Crystal, Symmetry, Functional, Sr 4d partial density of states at the Fermi level per eV per Sr atom, Al 3p partial density of states at the Fermi level per eV per Al atom, Ge 4s partial density of states at the Fermi level per eV per Ge atom, Ge 4p partial density of states at the Fermi level per eV per Ge atom
strontium aluminum germanide (Sr2Al3Ge), R-3m, r2SCAN meta-GGA, 0.36, 0.35, 0.017, 0.29